Simulation summary

compound, symmetry, functional, result
BaPtBi3, Pmn21, SevenNet-l3i5 (machine-learned potential), mean atomic volume 32.0 Å³/atom
InGaSnGe2Te, Pmma, r2SCAN+rVV10, net magnetic moment μ 0.00 Bohr magnetons per atom
Zr3Rh2Pd, P4/mmm, DFT-r2SCAN, bulk elastic modulus 164 GPa
Mg6In5Sn, Cmmm, DFT-r2SCAN, worst-axis ρ_0λ 11.0 ×10⁻¹⁶ Ω m²